Simulation summary

PET-MAD-S 1.6 (machine-learned potential) predicts that Al₈Ta₂W [C2/m, No. 12] has a B0 of 136 GPa.
r²SCAN+rVV10 gives C₂₀H₁₆Cu₂N₄O₂₁V₈ [P1̄, No. 2] a B0 of 22 GPa.
r²SCAN+U predicts that Co₂CuSiO₅ [C2/m, No. 12] has a B0 of 118 GPa.
DFT-r2SCAN predicts that In3GaAsPSb2 [Amm2] has a B0 of 53 GPa.
DFT-r2SCAN predicts that Cu₉SrSi₄ [I4/mcm, No. 140] has a B0 of 136 GPa.
SevenNet-l3i5 (machine-learned potential) predicts that Cu₂MgSr [R3m, No. 160] has a B0 of 35 GPa.
MACE-MPA-0 (machine-learned potential) gives InAuNi [Imma, No. 74] a B0 of 93 GPa.
DFT-r2SCAN predicts that YPd3Se4 [Pm-3n] has a B0 of 97 GPa.
r²SCAN+rVV10 predicts that Sr2AlSbSe5 [Cmc21] has a B0 of 45 GPa.
DFT-r2SCAN gives Au₂BaO₄ [I4₁/a, No. 88] a B0 of 104 GPa.
DFT-r2SCAN predicts that Y₄Te₃ [R3̄m, No. 166] has a B0 of 58 GPa.
MACE-MPA-0 (machine-learned potential) predicts that AlVCo [I4mm, No. 107] has a B0 of 163 GPa.
SevenNet-0 (machine-learned potential) predicts that AlZnIr₂ [P4/mmm, No. 123] has a B0 of 239 GPa.
DFT-r2SCAN gives Ga₃IrEu₂ [P6₃/mmc, No. 194] a B0 of 79 GPa.
r²SCAN+rVV10 predicts that CsC₂N₂I₃ [Pmmn, No. 59] has a B0 of 11 GPa.
DFT-r2SCAN predicts that MgAg2Ga [Fm-3m] has a B0 of 84 GPa.